compound & symmetry & functional & result \\
\hline
RbAgS & P63/mmc & DFT (r2SCAN) & volume of the unit cell 162.1 Å³; number of formula units Z 2 \\
ZrS & P6_3/mmc, No. 194 & GFN1-xTB (tight binding) & conventional cell volume 79.48 Å³; number of formula units Z 2 \\
CdMgSSe & P3m1, No. 156 & DFT (LDA) & volume of the conventional unit cell (12 atoms) 293.9 Å³ \\
MoWSe4 & Cc, No. 9 & PBE+D3(BJ) & unit cell volume 475.1 Å³; number of formula units Z 4 \\
AuPt2Ba3As3 & R32, No. 155 & DFT-PBEsol & cell volume (hexagonal axes) 694.5 Å³; number of atoms in the cell 27 \\
HfSnO4 & Pc & DFT (r2SCAN) & cell volume V (Z = 2) 140.3 Å³; volume per atom 11.69 Å³ \\
InCu & R-3m, No. 166 & DFT-PBEsol & cell volume V (hexagonal axes, 6 atoms) 104.3 Å³ \\
Ge3Sb2S3Te3 & Cm, No. 8 & DFT-PBEsol & unit-cell volume 569.9 Å³; number of formula units Z 2 \\
RhAuAl2 & Cmme & DFT (r2SCAN) & conventional cell volume (Z = 4) 234.9 Å³ \\
Nb5Si3 & P63/mcm & DFT-PBEsol & cell volume V (Z = 2) 254.7 Å³ \\
Sn6SSe3Te2 & C2/m, No. 12 & DFT-PBEsol & volume of the unit cell (24 atoms) 658.8 Å³; volume per atom 27.45 Å³ \\
CoZr3 & Cmcm, No. 63 & r²SCAN+rVV10 & unit cell volume (16 atoms) 313.2 Å³; volume per atom 19.57 Å³ \\
AlCuCoV & F-43m, No. 216 & DFT (r2SCAN) & unit cell volume (16 atoms) 194.1 Å³ \\
ScNaO2 & I4_1/amd, No. 141 & DFT-PBE & cell volume V (Z = 4) 186.5 Å³ \\
Al8Cu3Mn6Cr2Si10 & I4/mmm, No. 139 & DFT (r2SCAN) & unit cell volume 694.3 Å³; number of formula units Z 2 \\
GeZrO3 & Pm-3m & DFT-PBE & volume of the unit cell 70.99 Å³; number of formula units Z 1; volume per atom 14.20 Å³ \\